Compound, Space group, System, Method, Remark, Thermoelectric power (TEP) at 600 K with doping of 1e+18 per cubic centimetre [μV K⁻¹], Thermoelectric power (TEP) at 600 K with doping of 1e+19 per cubic centimetre [μV K⁻¹], Thermoelectric power (TEP) at 600 K with doping of 1e+20 per cubic centimetre [μV K⁻¹], Thermoelectric power (TEP) at 600 K with doping of 1e+21 per cubic centimetre [μV K⁻¹]
MoO3 (molybdic oxide), "Cmcm, orthorhombic", negative charge carriers (e⁻), HSE06 + spin-orbit coupling, -, -675, -477, -281, -98
AuCuTeSe3, "P2_1/m, monoclinic", valence-band holes, r2SCAN + spin-orbit coupling, "The undoped crystal's own electrons and holes change the coefficient by 10 μV/K or more up to 10¹⁹ per cm³ at 300 K, up to 10²⁰ at 600 K and up to 10²⁰ at 900 K, and the second set's often at heavier doping and lower temperature too. Those values, of which some even have their sign reversed, hang on the gap, and on giving electrons and holes the same relaxation time. r2SCAN usually makes a gap too narrow. HSE06 gives these bands a gap of 0.37 eV", -9, 26, 138, 76